{"compound": "TaNi3", "space_group": "P2_1/m", "method": "r2SCAN+rVV10", "total magnetic moment [μB/formula unit]": 0.00}